According to DFT-r2SCAN, BaMg3Rh (Pm-3m) has a states at the Fermi level per eV per atom of its element (Ba 5d) of 1.27 and a states at the Fermi level per eV per atom of its element (Rh 4d) of 0.17.

According to DFT-r2SCAN, CaZn5 (Pnma) has a colour CIELAB (L*) of 83, a colour CIELAB (a*) of 1, a colour CIELAB (b*) of -2 and a colour CIELAB (C*) of 2.

At the DFT-HSE06 level, half-Heusler NaMgP (F-43m) shows a calculated smallest direct gap of 2.370 eV.

At the DFT-HSE06 level, rhombohedral Pm6ReO12 (R-3) (remark: 4f levels left out) shows a calculated least direct gap of 1.64 eV.

At the DFT-r2SCAN level, Ti2MnPt9 (P4/mmm) shows a states at Fermi level with spin-orbit coupling of 0.61 per eV per atom and a cohesive energy with spin-orbit coupling of 5.69 eV/atom.

At the DFT-r2SCAN level, cubic MgRhIrSn (F-43m) shows a volume of 15.6 Å³ per atom.

At the r2SCAN+rVV10 with HSE06 band edges level, F-43m GaN(110) on Pn-3m SiC2N4(110) shows a valence offset (film less substrate) of 0.17 eV and a conduction offset (film less substrate) of -2.39 eV.

At the DFT-r2SCAN level, tetragonal Mn3GeC (I4/mcm) shows an interband ε2 (0.5 eV) of 48, an interband ε2 (0.75 eV) of 40, an interband ε2 (1 eV) of 37, an interband ε2 (1.25 eV) of 37, an interband ε2 (1.5 eV) of 29 and an interband ε2 (2 eV) of 22.